First-principles data

r2SCAN gives K2YbP4O12 (I-4) an energy above the convex hull of 31 meV/atom, an atomization energy per atom of 5.27 eV atom⁻¹, a density ρ of 3.51 g/cm^3 and an energy of formation including the spin-orbit interaction of -2.560 eV atom⁻¹.
r2SCAN gives cesium hexafluoroaluminate (Cs3AlF6) (R-3) an energy above the convex hull of 8 meV/atom, an atomization energy per atom of 4.50 eV atom⁻¹ and a density ρ of 4.51 g/cm^3.
r²SCAN+rVV10 predicts that C15H20Cl2NRh (P21/m) has an energy above the convex hull of 113 meV/atom, an atomization energy per atom of 4.66 eV atom⁻¹ and a density ρ of 1.76 g/cm^3.
r²SCAN+U predicts that CdCuLi2F6 (C2/c) has an energy above the convex hull of 66 meV/atom and a density ρ of 4.20 g/cm^3.
r²SCAN+rVV10 predicts that C19H19FeN (P21) has an energy above the convex hull of 175 meV/atom, an atomization energy per atom of 5.01 eV atom⁻¹ and a density ρ of 1.47 g/cm^3.
r²SCAN+rVV10 gives UK2Te3 (C2/m) an energy above the convex hull of 0.0 meV/atom, an atomization energy per atom of 3.79 eV atom⁻¹, a density ρ of 5.18 g/cm^3 and an energy of formation including the spin-orbit interaction of -1.228 eV atom⁻¹.
r²SCAN+rVV10 predicts that Cs2Zn3Te4 (Ibam) has an energy above the convex hull of 0.0 meV/atom, an atomization energy per atom of 2.71 eV atom⁻¹, a density ρ of 5.28 g/cm^3 and an energy of formation including the spin-orbit interaction of -0.853 eV atom⁻¹.
r²SCAN+U gives lithium cobalt silicate (Li2CoSiO4) (Pmn21) an energy above the convex hull of 0.0 meV/atom and a density ρ of 3.38 g/cm^3.
Measurements on NaFe3S2O14H6 (natrojarosite, R-3m) find a density of 3.18 g/cm³. r²SCAN+U gives NaFe3S2O14H6 (C2) an energy above the convex hull of 0.0 meV/atom and a density ρ of 3.14 g/cm^3.
r²SCAN+rVV10 predicts that C10H7F3N2O2 (P21) has an energy above the convex hull of 446 meV/atom, an atomization energy per atom of 4.94 eV atom⁻¹ and a density ρ of 1.58 g/cm^3.
r²SCAN+rVV10 predicts that Rb2KGaBr4 (P2/m) has an energy above the convex hull of 83 meV/atom, an atomization energy per atom of 3.03 eV atom⁻¹ and a density ρ of 3.44 g/cm^3.
r²SCAN+rVV10 predicts that AlMnBa2S5 (Cmc21) has an energy above the convex hull of 82 meV/atom, an atomization energy per atom of 4.71 eV atom⁻¹ and a density ρ of 3.93 g/cm^3.